Simulation summary

half-Heusler TbNiSb; PET-OMat-S (machine-learned potential); cell volume (12 atoms): 258.2 Å³
triclinic C<sub>8</sub>H<sub>14</sub>O<sub>4</sub> (P1, triclinic); MACE-MPA-0+D3(BJ) (machine-learned potential) (remark: doubtful: it relaxed to a cell whose proportions differ from the given one's by over 8%); unit-cell volume: 235.5 Å³; number of formula units Z: 1; volume per atom: 9.058 Å³
orthorhombic Cs<sub>3</sub>Ag<sub>2</sub>Pb<sub>2</sub>Cl<sub>9</sub> (Cmce, orthorhombic); r2SCAN; unit cell volume: 2122 Å³; number of formula units Z: 4; volume per atom: 33.15 Å³
tetragonal LaPdGeP (P4/nmm, tetragonal); r2SCAN; cell volume: 171.9 Å³; number of atoms in the cell: 8; volume per atom: 21.49 Å³